Calculated properties

HSE06 + SOC run on V2Zn3O8 (space group Cmce, no. 64), electrons in the conduction band finished: Seebeck coefficient S at T = 300 K and doping concentration 1e+18 cm⁻³ = -734 uV/K, Seebeck coefficient S at T = 300 K and doping concentration 1e+19 cm⁻³ = -535 uV/K, Seebeck coefficient S at T = 300 K and doping concentration 1e+20 cm⁻³ = -337 uV/K, Seebeck coefficient S at T = 300 K and doping concentration 1e+21 cm⁻³ = -139 uV/K
r2SCAN meta-GGA run on PtLa6O12 (space group R-3, no. 148) finished: net magnetic moment μ = 0.11 μB per atom
r2SCAN+rVV10 with HSE06 band edges run on MgEr2Se4 (space group Fd-3m, no. 227), Zr incorporated on the Er sublattice, in the growth that favours it most (remark: further charges may be stable) finished: formation energy E_f of the defect with charge +1 for a Fermi level at the top of the valence band = -1.40 eV, formation energy E_f of the defect with charge 0 for a Fermi level at the top of the valence band = 0.27 eV
r2SCAN meta-GGA run on Ga4Zn3PdLa2 (space group P-4m2, no. 115) finished: volume-normalized absorption cross section of a small nanosphere in water (400–700 nm) = 17 μm²/μm³, volume-normalized absorption cross section of a small nanosphere in water (700–1350 nm) = 5.5 μm²/μm³